Pd2AgAu [R3m] | r2SCAN | electronic density of states at the Fermi level N(EF) 0.70 per eV per atom
cubic Co3O4 | r2SCAN+U | antiferromagnetic ordering temperature 29 K | magnetic transition temperature from mean-field theory (MFT) 62 K | paramagnetic Curie–Weiss temperature -74 K | bandwidth of the spin-wave dispersion 16 meV | maximum spin-wave velocity 5.8 km/s | velocity of the slowest spin waves 3.7 km/s [experiment: Néel temperature = 29.92 K (normal spinel, heat capacity), Curie-Weiss temperature = -53 K (spinel)]
Ga2SbAs [I-42d], interstitial Sb, in the growth that favours it most | r2SCAN+rVV10 with HSE06 band edges | formation energy in the 0 charge state with the Fermi level at the valence band maximum 3.80 eV | formation energy in the -3 charge state with the Fermi level at the valence band maximum 7.58 eV
Bi2 Hf1 O6 Pb1 [R3] | MACE-MPA-0+D3(BJ) (machine-learned potential) | heat of formation -2.0 eV/atom